Computed values

Q: What does SG4 give for Ge5Sn (space group No. 164) (remark: doubtful)?
A: The density of states within about 0.4 eV of the Fermi level is 0.145 states/eV per atom.

Q: What does r2SCAN give for Cu12Dy2Ga5 (space group No. 166)?
A: The shear modulus is 51.3 GPa, the Young's modulus is 135 GPa, the Poisson ratio is 0.32, the density is 8.87 g/cm³, the hydrostatic bulk modulus is 124 GPa and the universal anisotropy index is 0.09.